Calculated properties

Within r2SCAN, orthorhombic RbPO₂F₂ [Pnma, no. 62] is found to have an energy above hull of 0.0 meV/atom, a cohesive energy of 4.64 eV/atom and a density of 3.08 g/cm³. Within r2SCAN+rVV10, rhombohedral CuPdSrBa [R3m, no. 160] is found to have an energy above hull of 25 meV/atom, a cohesive energy of 3.49 eV/atom and a density of 4.85 g/cm³. Within r2SCAN+rVV10, monoclinic C₂H₉Cl₂N₅ [P2₁/c, no. 14] is found to have an energy above hull of 47 meV/atom, a cohesive energy of 3.96 eV/atom and a density of 1.68 g/cm³. Within r2SCAN+rVV10, C12H7F4I2NO [P-1] is found to have an energy above hull of 422 meV/atom, a cohesive energy of 4.82 eV/atom, a density of 2.50 g/cm³ and a formation energy with spin-orbit coupling of -0.260 eV/atom.